compound & space group & theory & result \\
\hline
Hf2TiNi4As4 & Pm & r²SCAN & resistivity times mean free path along worst axis 263 ×10⁻¹⁶ Ω m² \\
Ba5Eu & Cmmm & r²SCAN & resistivity times mean free path along worst axis 90.8 ×10⁻¹⁶ Ω m²; spin polarisation of current -13 % \\
La2Pd4Au2Ge & I4/mmm & r²SCAN & resistivity times mean free path along worst axis 20.7 ×10⁻¹⁶ Ω m² \\
WPd2Pt3 & Cmmm & r²SCAN & resistivity times mean free path along worst axis 17.0 ×10⁻¹⁶ Ω m² \\
Sc2MgSiC & P4/mmm & r²SCAN & resistivity times mean free path along worst axis 77.3 ×10⁻¹⁶ Ω m² \\
CrPdAu6 & P4/mmm & r²SCAN & resistivity times mean free path along worst axis 19.6 ×10⁻¹⁶ Ω m² \\
YFe3Ga2 & P6/mmm & r²SCAN & resistivity times mean free path along worst axis 23.7 ×10⁻¹⁶ Ω m²; spin polarisation of current 59 % \\
Sc4RhGa3 & Pmm2 & r²SCAN & resistivity times mean free path along worst axis 68.2 ×10⁻¹⁶ Ω m² \\
Y3Rh3In2Sn & Amm2 & r²SCAN & resistivity times mean free path along worst axis 30.4 ×10⁻¹⁶ Ω m² \\
V4ZnAlN2 & P-6m2 & r²SCAN & resistivity times mean free path along worst axis 175 ×10⁻¹⁶ Ω m² \\
Ta5Ga3B & P6_3/mcm & r²SCAN & resistivity times mean free path along worst axis 34.8 ×10⁻¹⁶ Ω m² \\
TaNi15Ge4 & P4/mmm & r²SCAN & resistivity times mean free path along worst axis 104 ×10⁻¹⁶ Ω m² \\